First-principles data

Task: estimate the r²SCAN+U result for CoGaO3 in No. 148.
Answer: bulk elastic modulus 250 GPa

Q: What does r²SCAN give for RuPtGa2 in No. 123?
A: The maximum ρλ over the transport axes is 16.8 ×10⁻¹⁶ Ω m².